C₁₆H₁₂Br₂CuN₈ (space group P-1); r2SCAN+rVV10; Vzz at the Cu nucleus: -4.00 ×10²¹ V/m²; Cu quadrupolar asymmetry parameter ηQ: 0.18; Cu NQCC (absolute value): 21.3 MHz; highest ν_NQR(Cu): 10.7 MHz; Vzz at the Br nucleus: 29.9 ×10²¹ V/m²; Br quadrupolar asymmetry parameter ηQ: 0.23
VZn (space group P2₁/m); DFT-PBEsol; polycrystalline longitudinal elastic wave velocity vl: 5.799 km s⁻¹; polycrystalline transverse sound velocity: 3.066 km s⁻¹; Debye temperature from elastic wave velocities: 432.6 K